Simulation summary

Formula	Symmetry	Case	lab value	Theory	Remark	Computed bandgap [eV]
NaPuO2(CO3)	P63/mmc	-	-	r2SCAN+U	-	2.88
strontium metatantalate	P4/mmm, No. 123	-	SrTa2O6 (orthorhombic, Pnma): band gap = 4.4 eV	DFT-HSE06	-	3.63
Ir3V	P63/mmc, No. 194	-	-	DFT-HSE06	-	0.00
AuSn2P3	Cc	-	-	DFT-HSE06	-	0.00
Ca2PdGa3Al4	P-4m2	-	-	DFT-r2SCAN	-	0.00
As2PbSn	I-42d, No. 122	lattice parameters set to CdSnAs2 values	-	HISS	-	0.00
ordered Sr0.5Ca0.5O	R-3m, No. 166	-	-	DFT-HSE06	-	4.93
Ba2O18Te3V4	C2/c, No. 15	using the r²SCAN-relaxed structure	-	B3LYP	it relaxed far from the starting structure	4.54
GeLa4PTe2	Cmmm, No. 65	-	-	DFT-HSE06	-	0.00
C3H3N7S3	P-1	-	-	optB88-vdW	-	0.82
CsH2Pt	Cmcm, No. 63	lattice parameters set to FrPtH2 values	-	HSEsol	-	0.00
Na3Ca2PuO6	C2/m	-	-	DFT-HSE06	-	3.15